Simulation summary

Crystal, Symmetry, Method, Absorption cross section per unit volume of a small sphere in water from 400 to 700 nm [μm²/μm³], Absorption cross section per unit volume of a small sphere in water from 700 to 1350 nm [μm²/μm³]
IrBaN, P42/mmc, r²SCAN, 28, 4.7
Rh2RuTi, P4/mmm, r²SCAN, 7.0, 3.1
YCa2SrS4, P2/m, r²SCAN, 2.7, 29
Al3GaCa2, R-3m, r²SCAN, 18, 4.8
IrSr3, Cmcm, r2SCAN+rVV10, 27, 8.0
Sc2TeSe, P-6m2, r²SCAN, 21, 12
Mg3KCs4F12, Im-3m, r²SCAN, 0.10, 1.2
Pt4Pd5Mg4, I4/m, r²SCAN, 17, 4.2
NiYBC, P4/nmm, r²SCAN, 17, 5.8
SnRhPt2, P4/mmm, r²SCAN, 10, 2.2
LiY2AlO, P4/mmm, r²SCAN, 19, 5.8
Al5Cu5Sr2, Amm2, r²SCAN, 15, 5.4
Sc3AgAu2, P-3m1, r²SCAN, 26, 9.9
Zn4Ag2Ca3, C2/m, r²SCAN, 25, 5.0
Pt4ZrScSi2, Amm2, r²SCAN, 9.8, 3.9
ZrScF6, Fm-3m, r²SCAN, 0.41, 12
AlZn4Ba5, P4/mmm, r²SCAN, 35, 7.8
ZnY4Se3, I4/mmm, r²SCAN, 25, 9.4
ZnIrNi2B, P4/mmm, r²SCAN, 19, 3.7
AlGaZn2Ba, I4mm, r²SCAN, 15, 7.9
Zn6Ba4F19, I23, r²SCAN, 1.1, 6.5
Y6Bi5Te, C2/m, r2SCAN+rVV10, 11, 3.6
Rh5Y2Sb2, P4/mmm, r²SCAN, 18, 4.3
PtGe, P63/mmc, r²SCAN, 17, 7.0